Computed values

| Formula | Symmetry | Functional | Remark | Result |
|---|---|---|---|---|
| tetragonal La<sub>4</sub>ZnGa<sub>3</sub> | I4/mmm | DFT-r2SCAN | - | cell volume V (16 atoms) 429.6 Å³ |
| NaCu2AsSe4 | I-42m | DFT-r2SCAN | - | cell volume V 377.0 Å³; number of formula units Z 2; volume per atom 23.56 Å³ |
| tetragonal CoAuSn<sub>4</sub> | P4/mmm | MACE-MPA-0 (machine-learned potential) | - | cell volume V 137.8 Å³; number of formula units Z 1 |
| monoclinic Li<sub>4</sub>Nb<sub>3</sub>Mn<sub>3</sub>Te<sub>2</sub>O<sub>16</sub> | Cm | PET-OMat-S (machine-learned potential) | not the ground state | cell volume V 715.8 Å³; number of formula units Z 2 |